Calculated properties

Sr5Bi3O12 (P-1) was studied in DFT-r2SCAN, where its elastic stiffness constant C45 equals -1.8 GPa, its elastic stiffness constant C46 equals -2.5 GPa and its elastic stiffness constant C56 equals 1.9 GPa.
Pd5AuTe (P4/mmm) was studied in DFT-r2SCAN, where its L* equals 82, its CIE a* equals 1, its b* equals 2 and its CIELAB chroma equals 2.
tetragonal BiCoO3 (P4mm) was studied in r2SCAN+U, where its conduction-band effective mass equals 3.80 m_e.
Ruthenium-99 Mössbauer spectra of Ti2MnRu (Fm-3m) was studied in DFT-r2SCAN, where its Ru isomer shift relative to Ru metal equals 0.16 mm/s and its nuclear quadrupole coupling constant of ruthenium equals 0.00 mm/s.
Within DFT-r2SCAN, B11 TiCu is found to have a Ti-site Vzz of 2.53 ×10²¹ V/m², an electric field gradient asymmetry η at the titanium nucleus of 0.00, a magnitude of e²qQ/h at the Ti site of 15.1 MHz, a highest pure quadrupole resonance frequency of titanium of 3.24 MHz, a Cu-site Vzz of -0.99 ×10²¹ V/m² and an electric field gradient asymmetry η at the copper nucleus of 0.00.
Electrons in the conduction band of Ca4Ta2O9 (P-3c1) was studied in r2SCAN + spin-orbit coupling (remark: The electrons are so heavy that they may hop rather than move in bands, which the calculation assumes), where its Seebeck coefficient at 900 K and a carrier concentration of 1e+18 cm⁻³ equals -855 uV/K, its Seebeck coefficient at 900 K and a carrier concentration of 1e+19 cm⁻³ equals -656 uV/K, its Seebeck coefficient at 900 K and a carrier concentration of 1e+20 cm⁻³ equals -458 uV/K and its Seebeck coefficient at 900 K and a carrier concentration of 1e+21 cm⁻³ equals -259 uV/K.
Within DFT-r2SCAN, AgLaSn (I4/mmm) is found to have a mass density of 7.428 g/cm3, an average nearest-neighbour interatomic distance of 3.059 angstrom, a unit cell dimension a of 4.542 angstrom, a unit cell dimension c of 15.84 angstrom and a ⟨d⟩ from the Ag site to its 12 NNs of 3.203 angstrom.
Ba2HfTe2S2 (I4/mmm) was studied in r2SCAN + spin-orbit coupling (remark: The undoped crystal's own electrons and holes change the coefficient by 10 μV/K or more up to 10¹⁸ per cm³ at 300 K, up to 10¹⁹ at 600 K and up to 10²⁰ at 900 K, and the second set's often at heavier doping and lower temperature too. Those values, of which some even have their sign reversed, hang on the gap, and on giving electrons and holes the same relaxation time. r2SCAN usually makes a gap too narrow. HSE06 gives these bands a gap of 0.56 eV), where its intrinsic thermopower at 300 K equals -108 uV/K, its intrinsic thermopower at 600 K equals -83 uV/K and its intrinsic thermopower at 900 K equals -77 uV/K.
Within r2SCAN+rVV10, AgAsS (Pnma) is found to have an E_f of -0.10 eV/atom.
Within DFT-PBEsol, HfPtS4 (I41md) is found to have an E_f of -0.72 eV/atom.
Within DFT-r2SCAN, ZrSi (Fm-3m) is found to have a C44 of 27.50 GPa, a Voigt-Reuss-Hill Poisson ratio ν_VRH of 0.312, a polycrystalline longitudinal elastic wave velocity vl of 6.031 km/s, a polycrystalline transverse sound velocity of 3.154 km/s and a Debye temperature from elastic constants of 388.8 K.
Within DFT-r2SCAN, Ba4SrBi3O12 (C2/m) is found to have a Ba 5d contribution to N(EF) in states per eV per Ba atom of 0.004, a Sr 4d contribution to N(EF) in states per eV per Sr atom of 0.007, a Bi 6s contribution to N(EF) in states per eV per Bi atom of 0.089, a Bi 6p contribution to N(EF) in states per eV per Bi atom of 0.017 and an O 2p contribution to N(EF) in states per eV per O atom of 0.062.